Calculated properties

r²SCAN+rVV10 gives KGaTe2 (space group C2/c, No. 15) an enthalpy of formation of -0.82 eV per atom.

DFT (r2SCAN) predicts that Heusler LiPd2Ga has an enthalpy of formation of -0.70 eV per atom.

r²SCAN+rVV10 predicts that a nanosheet of GeBi2Se4 (space group R-3m, No. 166) (1 monolayer) has an enthalpy of formation of -0.32 eV per atom.

hybrid DFT (HSE06) gives ordered Sn0.4Ge0.6S0.4Te0.6 (space group Cm, No. 8) (remark: doubtful: it includes the strain energy of another functional's geometry) an enthalpy of formation of -0.13 eV per atom.

hybrid DFT (HSE06) gives ZnPtAl5 (space group P4/mmm, No. 123) (remark: doubtful: it includes the strain energy of another functional's geometry) an enthalpy of formation of -0.34 eV per atom.

PET-OMat-S (machine-learned potential) predicts that TaCoNi2Al4 (space group P4/mmm, No. 123) has an enthalpy of formation of -0.41 eV per atom.

DFT (r2SCAN) gives Al3NbO6 (space group Cm) (no spin) an enthalpy of formation of -3.01 eV per atom.

r²SCAN+U+rVV10 predicts that Tl2MgMnCl6 (space group P21/c, No. 14) has an enthalpy of formation of -1.62 eV per atom.